{"formula": "As2GaIn2Sb", "sg": "Cm", "xc": "PET-OMat-S (machine-learned potential)", "volume of the unit cell (Z = 2) [Å³]": 356.3}
{"formula": "ordered CaZr0.5Ti0.5O3", "sg": "Fm-3m", "xc": "vdW-DF", "volume of the unit cell [Å³]": 528.8, "number of atoms in the cell": 40}
{"formula": "GeTiV", "sg": "I4/mmm", "xc": "SevenNet-0 (machine-learned potential)", "volume of the unit cell (Z = 4) [Å³]": 181.8}
{"formula": "GeLi2PbS4", "sg": "I-42m", "xc": "PET-OMat-S (machine-learned potential)", "volume of the unit cell (Z = 2) [Å³]": 341.7}
{"formula": "ilmenite-type LiNbO3", "xc": "PBEsol", "volume of the unit cell (hexagonal axes, 30 atoms) [Å³]": 331.4}
{"formula": "AlCu2InO4", "sg": "P-6m2", "xc": "PET-OMat-S (machine-learned potential)", "volume of the unit cell [Å³]": 194.7, "number of formula units Z": 2}
{"formula": "CIrZr3", "sg": "Cmcm", "xc": "r²SCAN", "volume of the unit cell (20 atoms) [Å³]": 348.6, "volume per atom [Å³]": 17.43}
{"formula": "Ti5Ta", "sg": "Amm2", "xc": "PET-OMat-S (machine-learned potential)", "volume of the unit cell (Z = 2) [Å³]": 210.2}
{"formula": "BeNaP", "sg": "P6_3/mmc", "xc": "revTPSS", "volume of the unit cell (Z = 2) [Å³]": 102.9, "volume per atom [Å³]": 17.15}
{"formula": "K3TaO8", "sg": "I-42m", "xc": "PBEsol", "volume of the unit cell [Å³]": 359.7, "number of atoms in the cell": 24}
{"formula": "Pd3Te4V", "sg": "P-43m", "xc": "PBE", "volume of the unit cell (8 atoms) [Å³]": 230.0, "volume per atom [Å³]": 28.75}
{"formula": "Cd8S3SeTe4", "sg": "P3m1", "xc": "Stillinger-Weber (force field)", "volume of the unit cell [Å³]": 472.5, "number of formula units Z": 1}
{"formula": "CO2", "sg": "Pnma", "xc": "PET-OMat-S+D3(BJ) (machine-learned potential)", "volume of the unit cell [Å³]": 184.6, "number of atoms in the cell": 12}
{"formula": "FNZr", "sg": "Pmmn", "xc": "rev-vdW-DF2", "volume of the unit cell [Å³]": 78.12, "number of atoms in the cell": 6}
{"formula": "AgCuOTe", "sg": "P4/nmm", "xc": "r²SCAN", "volume of the unit cell (8 atoms) [Å³]": 156.3}
{"formula": "NbPtTaTe6", "sg": "Cm", "xc": "vdW-DF-C09", "volume of the unit cell (18 atoms) [Å³]": 479.8, "volume per atom [Å³]": 26.66}
{"formula": "As2In3P", "sg": "P6_3mc", "xc": "PET-OMat-S (machine-learned potential)", "volume of the unit cell (Z = 2) [Å³]": 343.0}
{"formula": "CrLiO2", "sg": "P2/c", "xc": "PET-OMat-S (machine-learned potential)", "remark": "doubtful", "volume of the unit cell (8 atoms) [Å³]": 73.80}
{"formula": "AsCu2", "sg": "P4/nmm", "xc": "r²SCAN", "volume of the unit cell [Å³]": 83.96, "number of atoms in the cell": 6}
{"formula": "Ba3LaO12V3", "sg": "Cm", "xc": "r²SCAN", "volume of the unit cell (76 atoms) [Å³]": 1181}
{"formula": "O4Sc5Y3", "sg": "C2", "xc": "PBEsol", "volume of the unit cell (24 atoms) [Å³]": 403.6}
{"formula": "Mg2Pd3Sn", "sg": "C2/m", "xc": "PBEsol", "volume of the unit cell [Å³]": 193.9, "number of formula units Z": 2}
{"formula": "ordered Cd0.25Mg0.75Se0.25Te0.75", "sg": "P4/mmm", "xc": "PW91", "volume of the unit cell [Å³]": 210.4, "number of atoms in the cell": 8}
{"formula": "STi2", "sg": "P6_3/mmc", "xc": "r²SCAN", "volume of the unit cell (Z = 2) [Å³]": 96.35, "volume per atom [Å³]": 16.06}
{"formula": "B2 CoTi", "sg": "Pm-3m", "xc": "r2SCAN+rVV10", "volume of the unit cell [Å³]": 26.43, "number of atoms in the cell": 2}
{"formula": "Ti", "sg": "Fm-3m", "xc": "PBEsol", "volume of the unit cell [Å³]": 66.51, "number of atoms in the cell": 4, "volume per atom [Å³]": 16.63}
{"formula": "Na5V3O8", "sg": "P1", "xc": "r2SCAN+rVV10", "volume of the unit cell (Z = 1) [Å³]": 167.7}
{"formula": "AsMn2", "sg": "F-43m", "xc": "SevenNet-l3i5 (machine-learned potential)", "volume of the unit cell (Z = 4) [Å³]": 167.3}
{"formula": "NaLu2NbO6", "sg": "Pc", "xc": "HSE06", "volume of the unit cell (20 atoms) [Å³]": 249.4, "volume per atom [Å³]": 12.47}
{"formula": "ordered Mg0.5Zn0.25Cd0.25S", "sg": "I-4", "xc": "SCAN+rVV10", "volume of the unit cell [Å³]": 354.1, "number of atoms in the cell": 16}
{"formula": "In5La3O12", "sg": "Ia-3d", "xc": "HSE06", "volume of the unit cell (Z = 8) [Å³]": 2378}
{"formula": "Ga2Se4Zn", "sg": "Ama2", "xc": "PET-OMat-S (machine-learned potential)", "volume of the unit cell [Å³]": 705.9, "number of atoms in the cell": 28}